Calculations on KNaAu4 (space group F-43m, no. 216) (pair: K Na) with a learned potential, in random cells that it relaxed and DFT didn't yield a MLFF-predicted energy of ordering for MLFF-relaxed structures not relaxed in DFT of -6 meV per atom.
Calculations on Ba2CrMn3P4 (space group P42/mcm) with r2SCAN (remark: the magnetic order is undecided) yield a net magnetic moment μ of 0.0 μB/atom.
With r²SCAN+rVV10, we obtain for Ta2S8At (space group I422, no. 97) an average Bader charge of Ta of 1.96 e, an average Bader charge of S of -0.46 e and an average Bader charge of At of -0.19 e.
With r2SCAN, we obtain for Sc6InGa (space group P4/mmm) a Sc 3d contribution to N(E_F) in states per eV per Sc atom of 0.70, an In 5s contribution to N(E_F) in states per eV per In atom of 0.004, an In 5p contribution to N(E_F) in states per eV per In atom of 0.15, a Ga 4s contribution to N(E_F) in states per eV per Ga atom of 0.003 and a Ga 4p contribution to N(E_F) in states per eV per Ga atom of 0.16.
With PBEsol, we obtain for Cu substituting for Rh in RhSn (space group P-3m1) (1 in 18) a mean density of states in a window of roughly ±0.4 eV centred on E_F of 0.412 states/eV per atom.
Calculations on Ag3VS4 (space group Pmn21, no. 31) with r2SCAN yield a second-order elastic constant C44 of 10.5 GPa, a second-order elastic constant C55 of 10.7 GPa and a second-order elastic constant C66 of 8.7 GPa.
With r2SCAN, we obtain for Cu2ZnSi (space group R-3m, no. 166) a real permittivity ε′ at 633 nm of -24 and an absorptive part ε_2 of the complex permittivity for 633 nm light of 30.
With r²SCAN+rVV10, we obtain for the tetragonal titanium diantimonide (101)/cubic gallium arsenide (110) interface a closest atomic contact across the interface of 2.60 Å and an interface dipole of -0.26 eV.